First-principles data

Crystal	Symmetry	Theory	α_V/3 at 100 K [10⁻⁶/K]	α_V/3 at 200 K [10⁻⁶/K]	α_V/3 at room temperature [10⁻⁶/K]	α_V/3 at 400 K [10⁻⁶/K]	α_V/3 at 500 K [10⁻⁶/K]	α_V/3 at 700 K [10⁻⁶/K]
HgCdTe2	R3m	r2SCAN+rVV10	2.0	3.8	4.1	4.3	4.4	4.4